Simulation summary

Ba2Ag8Se7 [No. 31] | HSE06 | calculated E_g (direct) 1.60 eV | calculated E_gap with SO coupling 1.24 eV
LaNb7O19 [No. 150] | r2SCAN | formation energy -3.01 eV/atom
Hf5Te4 [No. 87], 4f core orbital of hafnium, reference: hafnium, in space group 194 | r2SCAN | E_B referred to the Fermi level 14.31 eV | XPS binding energy shift 0.11 eV | core-level binding energy shift due to initial-state effects 0.21 eV | final-state part of the XPS binding energy shift -0.10 eV
Ba2RhBiN [No. 123] | r2SCAN+rVV10 | optical dielectric constant (real part, 633 nm) 2.3 | optical dielectric constant (imaginary part, 633 nm) 5.1
TiCu4ZnAl2 [P4/mmm] | HSE06 | lowest zone-center optical phonon frequency (negative if imaginary) 103.9 1/cm
ZnInPS [R3m] | r2SCAN | In quadrupolar coupling magnitude 217 MHz | highest pure quadrupole resonance frequency of indium 36.2 MHz | principal component of the electric field gradient at the phosphorus site -0.80 ×10²¹ V/m² | EFG asymmetry parameter η at the P site 0.00 | principal component of the electric field gradient at the sulfur site 0.65 ×10²¹ V/m² | EFG asymmetry parameter η at the S site 0.00
Sb6WO12 [No. 148] | PBEsol | mean clamped-ion dielectric constant 5.878 | n_∞ (orientational average) 2.424 | birefringence (n_e − n_o) 0.095
TmCr2Si2 [I4/mmm] | r2SCAN | orbital-resolved DOS at E_F for Tm 5d (eV⁻¹ per Tm atom) 0.40 | orbital-resolved DOS at E_F for Cr 3d (eV⁻¹ per Cr atom) 0.58 | orbital-resolved DOS at E_F for Si 3p (eV⁻¹ per Si atom) 0.19
YZrCu [No. 63] | r2SCAN | density of states at the Fermi level 1.12 per eV per atom
CdZn4Se2Te3 [No. 160], -1% uniaxial strain parallel to [1-100] | r2SCAN | lowest zone-center optical phonon frequency (negative if imaginary) 25.71 1/cm
MgxZn1−xO (x = 0.25)/MgxZn1−xO (x = 0.125) (substrate: GaN(0001)) | HSE06+SOC (remark: this method failed a lab check: barrier for holes) | valence band offset E_v(first layer) − E_v(second layer) -0.108 eV
Tl2PbThS4 [P2/m] | r2SCAN+rVV10 | electron mass 3° off the [101] direction 0.31 mₑ | electron m* (∥ b) 0.33 mₑ | electron mass 6° off the [10−1] direction 0.87 mₑ